* monoclinic Fe2TlNaBr8 (C2/m, monoclinic): r2SCAN+U+rVV10 single-crystal elastic constant C11 17.6 GPa, single-crystal elastic constant C12 5.9 GPa, single-crystal elastic constant C13 9.1 GPa, single-crystal elastic constant C22 25.1 GPa, single-crystal elastic constant C23 12.7 GPa, single-crystal elastic constant C33 17.2 GPa
* Ca3MgIn12 (P4/mmm), neutral Ca vacancy (site 1 of 2), 32-atom cell, from the pure elements: DFT (LDA) (remark: doubtful: it includes the strain energy of another functional's geometry) defect formation energy 2.3 eV
* monoclinic SnNaOF3 (P21/c, monoclinic): DFT-HSE06 calculated minimum direct band gap 4.55 eV, calculated band gap in the presence of spin-orbit coupling 4.56 eV, calculated density 4.28 g/cm³, formation energy ΔEcp relative to the most competing phases 77 meV/atom
* monoclinic Ir7ScCa2P3 (Cm, monoclinic): DFT-r2SCAN ωp 2.96 eV, root-mean-square Fermi velocity 3.23 ×10⁵ m/s, product of electrical resistivity ρ and carrier mean free path λ 19.8 ×10⁻¹⁶ Ω m², minimum plasma frequency 1.87 eV, ωp,max 3.52 eV, ρλ along the most favorable axis 14.5 ×10⁻¹⁶ Ω m²
* orthorhombic ordered Hg0.5Cd0.5Te (Pmn21, orthorhombic), indium on the cadmium site: r2SCAN+rVV10 with HSE06 band edges ε(+/0) − Ev 0.71 eV, Ec − ε(+/0) 0.00 eV
* Au3In2Sb (C2/m): DFT-PBEsol (remark: doubtful) density of states N(E) averaged over approximately EF ± 0.4 eV 0.383 states/eV per atom
* rhombohedral Ga2Au4MgBa (R-3m, rhombohedral): DFT-r2SCAN 450 nm reflectance 65 %, 550 nm reflectance 62 %, 633 nm reflectance 69 %, 650 nm reflectance 70 %
* Ba2BiIrO6 (R-3): r2SCAN+rVV10 cell volume per atom 15 Å³/atom